r²SCAN + spin-orbit coupling gives Na$_{2}$Al$_{2}$ZrS$_{6}$ (space group #12) a r2SCAN gap with the coupling of 1.86 eV.

r²SCAN + spin-orbit coupling gives TeOF$_{2}$ (space group #52) a r2SCAN gap with the coupling of 3.49 eV.

r²SCAN + spin-orbit coupling predicts that Cs2Rb3KH6 (space group C2/m) has a r2SCAN gap with the coupling of 2.99 eV.

r²SCAN + spin-orbit coupling predicts that Te2O5 (space group P21) has a r2SCAN gap with the coupling of 2.41 eV.

r²SCAN + spin-orbit coupling predicts that Li2PaTaO6 (space group P21/c) has a r2SCAN gap with the coupling of 3.39 eV.

r²SCAN + spin-orbit coupling predicts that CsCdAsSe$_{3}$ (space group #14) has a r2SCAN gap with the coupling of 2.29 eV.

r²SCAN + spin-orbit coupling predicts that Li2PbThBr8 (space group P-1) has a r2SCAN gap with the coupling of 3.26 eV.

r²SCAN + spin-orbit coupling predicts that Be$_{2}$Br$_{3}$Cl (space group #8) has a r2SCAN gap with the coupling of 6.08 eV.

r²SCAN + spin-orbit coupling gives NaLi$_{8}$NSe$_{3}$ (space group #221) a r2SCAN gap with the coupling of 2.71 eV.

r²SCAN + spin-orbit coupling predicts that SnCaSi4O10 (space group No. 130) has a r2SCAN gap with the coupling of 3.89 eV.

r²SCAN + spin-orbit coupling gives HgBeS$_{2}$ (space group #33) a r2SCAN gap with the coupling of 1.97 eV.

r²SCAN + spin-orbit coupling predicts that C$_{14}$H$_{15}$ClN$_{2}$O$_{2}$S (space group #2) has a r2SCAN gap with the coupling of 3.00 eV.